Task: estimate the r²SCAN result for Li3In2 (R-3m).
Answer: unit cell volume (hexagonal axes) 284.2 Å³, number of atoms in the cell 15 and volume per atom 18.95 Å³

Q: What does MACE-MPA-0 (machine-learned potential) give for LaPrLi2In10 (I4/mmm)?
A: The unit cell volume is 711.7 Å³, the number of formula units Z is 2 and the volume per atom is 25.42 Å³.

Q: What does PET-OMAD-S (machine-learned potential) give for aluminum (Fm-3m)?
A: The unit cell volume is 64.72 Å³ and the number of atoms in the cell is 4.

Q: What does MS0 give for BeSiP2 (I-42d)?
A: The unit cell volume is 266.0 Å³, the number of formula units Z is 4 and the volume per atom is 16.62 Å³.